Computed values

crystal & symmetry & system & theory & remark & result \\
\hline
AgCuAu2Sn2(110) surface & Cmme & 8.0 Å film & vdW-DF-C09 & - & density of states within about 0.2 eV of the Fermi level 0.403 states/eV per atom \\
Tc4Os3Al & P-6m2 & - & r²SCAN & - & formation energy -0.1 eV per atom \\
Pt5PbSi & P4/mmm & neutral antisite Pt on the Si sublattice (Pt_Si), 28-atom cell & TM & - & density of states within about 0.4 eV of the Fermi level 0.521 states/eV per atom \\
film of Au(100) [Fm-3m] on Li3TaO4(001) [C2/c], fit 2 & - & - & r2SCAN+rVV10 & this method failed a lab check: work of separation & work of separation 0.808 J/m² \\